DFT results

Compound  Symmetry  Method  Result
Pt2Pd6Mo  #12  DFT-r2SCAN  ε_2^inter(3 eV) 15; ε_2^inter(5 eV) 5.1
Al3Pd3ZrY2  #38  DFT-r2SCAN  ε_2^inter(0.5 eV) 35; ε_2^inter(0.75 eV) 23; ε_2^inter(1 eV) 26; ε_2^inter(1.25 eV) 28; ε_2^inter(1.5 eV) 23; ε_2^inter(2 eV) 21
Zn2Zr3  #123  DFT-r2SCAN  ε_2^inter(0.5 eV) 53; ε_2^inter(0.75 eV) 54; ε_2^inter(1 eV) 31; ε_2^inter(1.25 eV) 26; ε_2^inter(1.5 eV) 25; ε_2^inter(2 eV) 25
CaYIrPd  F-43m  DFT-r2SCAN  ε_2^inter(3 eV) 6.9; ε_2^inter(5 eV) 8.7